DFT results

When gallium aluminum sulfide (GaAlS₂) (C2/m, #12) is calculated with r2SCAN, the unit cell volume is 387.4 Å³ and the number of formula units Z is 4.
When SiGe (Imm2, #44) is calculated with SevenNet-0 (machine-learned potential), the unit cell volume is 437.1 Å³ and the number of formula units Z is 10.
We ran SevenNet-0 (machine-learned potential) on magnesium cadmium platinum silicide (Mg₃CdPt₆Si₂) (R3m, #160) and found that its cell volume V (hexagonal axes) is 593.7 Å³ and its number of formula units Z is 3.
When thallium lead telluride (Tl₄PbTe₃) (I4/mcm, #140) is calculated with OFR2, the cell volume is 1019 Å³, the number of formula units Z is 4 and the volume per atom is 31.84 Å³.
We ran r2SCAN on Na2CN2 (C2/m) and found that its cell volume V is 126.9 Å³ and its number of atoms in the cell is 10.
We ran r2SCAN on calcite LuBO3 (R-3c) and found that its volume of the unit cell (hexagonal axes, Z = 6) is 337.9 Å³ and its volume per atom is 11.26 Å³.
We ran PBEsol on the Ce-Ir compound CeIr₅ (P6/mmm, #191) and found that its unit cell volume (6 atoms) is 102.4 Å³.
We ran PET-OMAD-S (machine-learned potential) on ZrTaMoWSi₈ (P2, #3) and found that its unit-cell volume (12 atoms) is 170.5 Å³.